DFT-PBEsol gives CdN₄H₈Cl₂ (C2/m) a conventional cell volume of 301.0 Å³ and a number of formula units Z of 2.
r2SCAN+rVV10 predicts that FrTlMnF₅ (francium thallium manganese fluoride) (Pmmm) has a conventional cell volume of 160.0 Å³, a number of atoms in the cell of 8 and a volume per atom of 20.00 Å³.
DFT-r2SCAN predicts that Ir₂P₂SeS (P2₁) has a conventional cell volume (12 atoms) of 190.3 Å³.
MACE-MPA-0 (machine-learned potential) predicts that La₃InGe (lanthanum indium germanide) (Fmmm) has a conventional cell volume (40 atoms) of 1192 Å³ and a volume per atom of 29.80 Å³.
DFT-PBEsol predicts that Rh2ZnPtBi8 (I4/mmm) has a conventional cell volume (24 atoms) of 610.8 Å³ and a volume per atom of 25.45 Å³.
DFT-r2SCAN predicts that La₃Mg₄Ge₄ (lanthanum magnesium germanide) (Immm) has a conventional cell volume (Z = 2) of 526.9 Å³.
r2SCAN-L predicts that Ca₃SSe₂ (Immm) has a conventional cell volume of 297.4 Å³ and a number of formula units Z of 2.
PET-OMAD-S (machine-learned potential) predicts that Hf₂Zr₂TiN₅ (hafnium zirconium titanium nitride) (I4mm) has a conventional cell volume of 223.8 Å³ and a number of atoms in the cell of 20.
DFT-r2SCAN gives SiB₁₀P₁₀ (I4₁md) a conventional cell volume (84 atoms) of 1008 Å³.
PET-OMat-S (machine-learned potential) predicts that Sc₂AlN₃ (scandium aluminum nitride) (P2₁/m) has a conventional cell volume of 126.5 Å³ and a number of atoms in the cell of 12.
DFT-PBEsol gives ZrTa3Si4 (Pm) a conventional cell volume (8 atoms) of 124.3 Å³.
DFT-r2SCAN predicts that W₂O₃(PO₄)₂ (P2₁/m) has a conventional cell volume of 771.6 Å³ and a number of atoms in the cell of 60.
AM05 predicts that Li₂PbGeSe₂S₂ (Fmm2) has a conventional cell volume of 701.7 Å³ and a number of atoms in the cell of 32.
DFT-PBEsol gives intermetallic NiCuAl₂ (P4/mmm) a conventional cell volume (4 atoms) of 49.08 Å³.
r2SCAN-L predicts that intermetallic HfAuCu₄ (F4̄3m) has a conventional cell volume (24 atoms) of 333.2 Å³.
r2SCAN+rVV10 predicts that Tl₂NbBr₄F₂ (I4/mmm) has a conventional cell volume (Z = 2) of 481.9 Å³.